DFT results

We ran r²SCAN+rVV10 on Pb(OH)I (P3m1, No. 156) and found that its formation energy per atom is -0.99 eV atom⁻¹.

When CsNiAs(100) (Pnma, No. 62) is calculated with DFT (r2SCAN), the E_surf is 0.34 J/m².